DFT results

* SrCaRh2Ge2 (P4mm): DFT-r2SCAN electrons per atom (filled shells, Rh 4d) 8.5, band centre from the Fermi level (filled shells, Rh 4d) -2.96 eV, electrons per atom (filled shells, Ge 4s) 1.5, band centre from the Fermi level (filled shells, Ge 4s) -9.08 eV, electrons per atom (filled shells, Ge 4p) 3.3, band centre from the Fermi level (filled shells, Ge 4p) -3.13 eV
* Cd2GeSiP4 (I-4): DFT-r2SCAN largest shear thickness coupling k2 0.4 %, largest clamped film e31f 0.17 C/m², largest harvesting figure 0.2 GPa
* barium gallate (Ama2): DFT-r2SCAN elastic constant (C44) 28.5 GPa, elastic constant (C55) 30.4 GPa, elastic constant (C66) 42.4 GPa
* GaVO4 (Cmcm), Si on Ga's site: r²SCAN with HSE06 band edges (remark: further charges may be stable) zero phonon line (hole capture at charge 0) 3.84 eV, mean phonon energy (hole capture at charge 0) 97 meV, emission peak if radiative (hole capture at charge 0) 3.23 eV
* Na3CmO4 (Fmmm): DFT-HSE06 calculated least direct gap 0.19 eV
* AgCuIn2Sn2S8 (Imm2): DFT-r2SCAN shear modulus 28.2 GPa, Young's modulus 75.0 GPa, Poisson ratio 0.33, density 4.88 g/cm³, hydrostatic bulk modulus 73.5 GPa, universal anisotropy index 1.0
* Immm Na2PtO2(001) on I-42d CuInTe2(110): r²SCAN+rVV10 work of separation 0.52 J/m², shortest distance across 2.22 Å, interface dipole -1.97 eV
* rhombohedral cadmium titanium oxide: r²SCAN+rVV10 shear modulus 58 GPa, Young's modulus 157 GPa; vs expt.: CdTiO3 (perovskite, Pnma): shear modulus 98 GPa (isotropic aggregate)
* osmium digermanide (C2/m): r²SCAN+rVV10, corrected for spin-orbit coupling energy of formation -0.06 eV/atom
* URh5Zn2 (I4/mmm): DFT-r2SCAN mean Bader charge (U) 1.47 e, mean Bader charge (Rh) -0.46 e, mean Bader charge (Zn) 0.41 e
* CuAlTe2 (Pmn21): evGW0@PBEsol calculated band gap 0.72 eV; vs expt.: CuAlTe2 (chalcopyrite, I-42d): band gap 2.06 eV (300 K)
* Y2ZrRhPt2Zn3 (Amm2): DFT-r2SCAN resistivity times mean free path along worst axis 27.6 ×10⁻¹⁶ Ω m²
* TbRu3B2 (P6/mmm): DFT-r2SCAN phonon-limited resistivity at 300 K 37.0 μΩ cm
* KCmCl4 (P-1): r²SCAN+rVV10 energy of formation -2.53 eV/atom
* InHfF5 (P21/c): DFT-r2SCAN calculated least direct gap 3.59 eV, calculated band gap with spin-orbit coupling 3.50 eV
* Fe9O10 (P-1): r²SCAN+U bulk modulus 125 GPa